[HSE06+BSE] Cs3AgMoWO8 in P3m1: binding energy of the lowest Q = 0 exciton = 1.981 eV, n_BSE(589 nm) = 1.841
[G0W0+BSE] MgGeF6 (magnesium hexafluorogermanate) in Fm-3m, cubic, lattice parameters set to MgTiF6 values: binding energy of the lowest Q = 0 exciton = 2.669 eV, lowest bright exciton energy = 8.925 eV, n_BSE(589 nm) = 1.353
[HSE06+BSE] GaVO4 (gallium vanadate) in F-43m, cubic: binding energy of the lowest Q = 0 exciton = 2.774 eV, lowest bright exciton energy = 3.133 eV, n_BSE(589 nm) = 1.763
[HSE06+BSE] Li6PO5Cl in F-43m: binding energy of the lowest Q = 0 exciton = 0.989 eV, lowest bright exciton energy = 6.203 eV, n_BSE(589 nm) = 1.730
[G0W0+BSE] Al1 Ge1 Li1 O6 Si1 in P2, monoclinic, +0.5% (010) biaxial strain: binding energy of the lowest Q = 0 exciton = 1.285 eV, lowest bright exciton energy = 6.884 eV, n_BSE(589 nm) = 1.543
[HSE06+BSE] Ba3 O9 Sc4 in R-3, rhombohedral: binding energy of the lowest Q = 0 exciton = 0.463 eV, lowest bright exciton energy = 4.835 eV, n_BSE(589 nm) = 2.164
[HSE06+BSE] Ba2V2O7 (barium pyrovanadate) in C2/m, monoclinic: binding energy of the lowest Q = 0 exciton = 2.070 eV, lowest bright exciton energy = 3.379 eV, n_BSE(589 nm) = 1.942
[HSE06+BSE] LaPtSbO6 in P312 (remark: doubtful): binding energy of the lowest Q = 0 exciton = 1.796 eV
[HSE06+BSE] B1 potassium fluoride, +0.8% (111) biaxial strain: binding energy of the lowest Q = 0 exciton = 1.698 eV, lowest bright exciton energy = 6.328 eV, n_BSE(589 nm) = 1.479; vs measured: unstrained KF (Fm-3m): exciton binding energy = 900 meV (Frenkel exciton), refractive index = 1.352 (single crystal, at 589 nm, 298 K)
[HSE06+BSE] NaZnAsO4 in I-4, +2% uniaxial strain along [100], other dimensions held: binding energy of the lowest Q = 0 exciton = 0.779 eV, lowest bright exciton energy = 4.427 eV, n_BSE(589 nm) = 1.776
[HSE06+BSE] B1 Cs1 F2 H2 in Imm2, orthorhombic: binding energy of the lowest Q = 0 exciton = 2.048 eV, lowest bright exciton energy = 4.705 eV, n_BSE(589 nm) = 1.505
[HSE06+BSE] Au1 Br1 C1 O1 in Pmmn, orthorhombic: binding energy of the lowest Q = 0 exciton = 1.735 eV, lowest bright exciton energy = 2.741 eV, n_BSE(589 nm) = 2.150
[G0W0+BSE] Ca1 O8 V2 Zr1 in I-4m2, tetragonal: binding energy of the lowest Q = 0 exciton = 0.783 eV, n_BSE(589 nm) = 2.116
[HSE06+BSE] Fe1 H6 Yb2 in Fm-3m, cubic: binding energy of the lowest Q = 0 exciton = 1.573 eV
[HSE06+BSE] As1 O4 P1 in Cmcm, orthorhombic: binding energy of the lowest Q = 0 exciton = 1.008 eV, lowest bright exciton energy = 4.608 eV, n_BSE(589 nm) = 1.959
[HSE06+BSE] tetragonal BaO2 in I4/mmm, +1.5% uniaxial strain along [110]: binding energy of the lowest Q = 0 exciton = 0.722 eV, n_BSE(589 nm) = 1.921; vs measured: unstrained BaO2 (I4/mmm): refractive index = 1.85 (at 589 nm, greatest principal value)